Computed values

Task: estimate the DFT-r2SCAN result for Y3Pd4Al2 [C2/m, monoclinic].
Answer: optical reflectivity R at 450 nm 40 %, optical reflectivity R at 550 nm 55 %, optical reflectivity R at 633 nm 61 % and optical reflectivity R at 650 nm 63 %

Task: estimate the DFT-r2SCAN result for Fe2PtGa [P4/mmm, tetragonal].
Answer: optical reflectivity R at 450 nm 50 %, optical reflectivity R at 550 nm 56 %, optical reflectivity R at 633 nm 59 % and optical reflectivity R at 650 nm 60 %

Q: What does DFT-r2SCAN give for Na2HgPb [F-43m, cubic]?
A: The optical reflectivity R at 450 nm is 61 %, the optical reflectivity R at 550 nm is 70 %, the optical reflectivity R at 633 nm is 58 % and the optical reflectivity R at 650 nm is 56 %.

Q: What does DFT-r2SCAN give for Ga [Cmcm]?
A: The optical reflectivity R at 450 nm is 85 %, the optical reflectivity R at 550 nm is 83 %, the optical reflectivity R at 633 nm is 80 % and the optical reflectivity R at 650 nm is 79 %.

Q: What does DFT-r2SCAN give for Pd12InSb3 [P4/mmm, tetragonal]?
A: The optical reflectivity R at 450 nm is 63 %, the optical reflectivity R at 550 nm is 66 %, the optical reflectivity R at 633 nm is 65 % and the optical reflectivity R at 650 nm is 65 %.

Q: What does DFT-r2SCAN give for NbCoNiZn [F-43m, cubic]?
A: The optical reflectivity R at 450 nm is 52 %, the optical reflectivity R at 550 nm is 49 %, the optical reflectivity R at 633 nm is 61 % and the optical reflectivity R at 650 nm is 61 %.

Q: What does DFT-r2SCAN give for Hf2Al [I4/mcm, tetragonal]?
A: The optical reflectivity R at 450 nm is 50 %, the optical reflectivity R at 550 nm is 49 %, the optical reflectivity R at 633 nm is 44 % and the optical reflectivity R at 650 nm is 45 %.

Q: What does DFT-r2SCAN give for HoNiSb2 [P4/nmm, tetragonal]?
A: The optical reflectivity R at 450 nm is 54 %, the optical reflectivity R at 550 nm is 40 %, the optical reflectivity R at 633 nm is 49 % and the optical reflectivity R at 650 nm is 52 %.

Q: What does DFT-r2SCAN give for Zr12CuAl3 [P4/mmm]?
A: The optical reflectivity R at 450 nm is 56 %, the optical reflectivity R at 550 nm is 56 %, the optical reflectivity R at 633 nm is 59 % and the optical reflectivity R at 650 nm is 60 %.

Task: estimate the DFT-r2SCAN result for Zr4NiGa3 [Pmm2, orthorhombic].
Answer: optical reflectivity R at 450 nm 42 %, optical reflectivity R at 550 nm 45 %, optical reflectivity R at 633 nm 48 % and optical reflectivity R at 650 nm 48 %

Task: estimate the DFT-r2SCAN result for LuRuB4 [Pbam].
Answer: optical reflectivity R at 450 nm 45 %, optical reflectivity R at 550 nm 42 %, optical reflectivity R at 633 nm 43 % and optical reflectivity R at 650 nm 44 %

Q: What does DFT-r2SCAN give for Y2Pt4Ge3Sb [P-4m2, tetragonal]?
A: The optical reflectivity R at 450 nm is 40 %, the optical reflectivity R at 550 nm is 49 %, the optical reflectivity R at 633 nm is 50 % and the optical reflectivity R at 650 nm is 50 %.